Ta2Pd (I4/mcm)
functional: PBEsol+DMFT
Sommerfeld coefficient: 8.121 mJ/(mol K²)

Mg2C3 (C2/m)
functional: r²SCAN
S_vib at 50 K: 1.5 J/(mol K)
S_vib at 100 K: 11.5 J/(mol K)
S_vib at 200 K: 44.5 J/(mol K)
S_vib at 298 K: 74.5 J/(mol K)
S_vib at 600 K: 143.0 J/(mol K)
S_vib at 1000 K: 200.5 J/(mol K)